Computed values

When Ba₇Ti(BO₃)₆ (space group R-3, no. 148) is calculated with r2SCAN, the isochoric heat capacity (50 K) is 141 J/(mol K), the isochoric heat capacity (100 K) is 298 J/(mol K), the isochoric heat capacity (200 K) is 461 J/(mol K), the isochoric heat capacity (298 K) is 554 J/(mol K), the isochoric heat capacity (600 K) is 698 J/(mol K) and the isochoric heat capacity (1000 K) is 755 J/(mol K).
When indium nitride (InN) is calculated with r2SCAN, the isochoric heat capacity (50 K) is 9.0 J/(mol K), the isochoric heat capacity (100 K) is 18.8 J/(mol K), the isochoric heat capacity (200 K) is 31.2 J/(mol K), the isochoric heat capacity (298 K) is 38.8 J/(mol K), the isochoric heat capacity (600 K) is 46.6 J/(mol K) and the isochoric heat capacity (1000 K) is 48.6 J/(mol K). In experiments on it, the heat capacity is 41.2 J/(mol K) (298 K).
When YMoN₃ (space group Pmc2₁, no. 26) is calculated with r2SCAN, the isochoric heat capacity (50 K) is 13.5 J/(mol K), the isochoric heat capacity (100 K) is 39.0 J/(mol K), the isochoric heat capacity (200 K) is 73.0 J/(mol K), the isochoric heat capacity (298 K) is 92.0 J/(mol K), the isochoric heat capacity (600 K) is 113.5 J/(mol K) and the isochoric heat capacity (1000 K) is 120.5 J/(mol K).
When francisite-type YCu₃O₂(SeO₃)₂Cl is calculated with r2SCAN, the isochoric heat capacity (50 K) is 69 J/(mol K), the isochoric heat capacity (100 K) is 147 J/(mol K), the isochoric heat capacity (200 K) is 242 J/(mol K), the isochoric heat capacity (298 K) is 292 J/(mol K), the isochoric heat capacity (600 K) is 348 J/(mol K) and the isochoric heat capacity (1000 K) is 364 J/(mol K).